First-principles data

vdW-DF-cx run on PdNi2InSb (space group P3m1) finished: ΔEf = -0.1 eV atom⁻¹